Computed values

rev-vdW-DF2 predicts that RbTl4Br5 (rubidium thallium bromide) in Cmcm has a net magnetic moment of 0.00 μB per atom.
r²SCAN+rVV10 gives LiIO2F2 in P21 a density of 4.18 g/cm³, an energy above competing phases of 24 meV/atom and a cohesive energy of 3.30 eV/atom.
r²SCAN+rVV10 predicts that PbTe2F10 in P-4m2 has a net magnetic moment of 0.00 μB per atom.
r²SCAN+U gives KFe2O4 (potassium iron oxide) in C2/m (remark: the magnetic order is undecided) a largest atomic moment of 3.95 μB, a magnetisation of 0.73 T and a lead of parallel spins over the best other order of -24 meV per magnetic atom.
PBE+D3(BJ)+SOC predicts that GaAlP2 (gallium aluminum phosphide) in P3m1 has a hole mass (harmonic mean over directions) of 0.372 m_e.
PBE+U gives FeCrVO7 (iron chromium vanadium oxide) in R3 a density of 2.56 g/cm³.
r²SCAN+U predicts that CoTeO4 in P21/c has a largest atomic moment of 2.62 μB, a magnetisation of 0.00 T and a lead of parallel spins over the best other order of -12 meV per magnetic atom.
DD-r²SCANH with spin-orbit coupling predicts that Cs4SnSiP4 in C2 has an excess of the least direct gap over the band gap by DD-r2SCANH of 0.42 eV.
DFT-r2SCAN gives LaCrO4 in I41/amd a density of 4.71 g/cm³, an energy above competing phases of -7 meV/atom and a cohesive energy of 5.96 eV/atom.
r²SCAN+rVV10 gives Ag2PdI4 (silver palladium iodide) in Cmce a density of 6.41 g/cm³, an energy above competing phases of 24 meV/atom and a cohesive energy of 2.62 eV/atom.
DFT-r2SCAN gives CoFeO4 (cobalt iron oxide) in Cmmm a net magnetic moment of 0.50 μB per atom.
r²SCAN+U gives TiVO3 (titanium vanadium oxide) in R3c a calculated least direct gap of 1.11 eV.
r²SCAN+rVV10 predicts that SnRe3SbAs5 in Fmm2 has a net magnetic moment of 0.00 μB per atom.
DFT-r2SCAN gives Ba2ThMn2As4 (barium thorium manganese arsenide) in C2/m a density of 6.15 g/cm³, an energy above competing phases of 38 meV/atom and a cohesive energy of 4.33 eV/atom.
DFT-r2SCAN gives ZnBe3Se4 (zinc beryllium selenide) in I-42m a net magnetic moment of 0.00 μB per atom.
r²SCAN+U fit to orders, Monte Carlo predicts that YMo3O6 in R3 (transition: Curie) has a Curie temperature by the fit to orders of 183 K.